[r2SCAN+rVV10 with HSE06 band edges] SnSe(010) (Cmcm)/WSe₂(0001) (P6₃/mmc) heterojunction: valence offset (film less substrate) = 0.682 eV, conduction offset (film less substrate) = -0.244 eV
[r2SCAN+rVV10 with HSE06 band edges] SiO₂(101̄0) (P3₂21)/TiO₂(110) (P4₂/mnm) heterojunction, lattice match 3: valence offset (film less substrate) = -1.10 eV, conduction offset (film less substrate) = 3.39 eV
[r2SCAN+rVV10 with HSE06 band edges] SrF₂(111) (Fm3̄m)/SrMg₂Sb₂(0001) (P3̄m1) heterojunction: valence offset (film less substrate) = -5.98 eV, conduction offset (film less substrate) = 1.79 eV
[r2SCAN+rVV10 with HSE06 band edges] ZnSnAs₂(101) (I4̄2d)/CdSnAs₂(101) (I4̄2d) heterojunction, lattice match 3 (remark: not checked against measurements): valence offset (film less substrate) = 0.00 eV, conduction offset (film less substrate) = 0.45 eV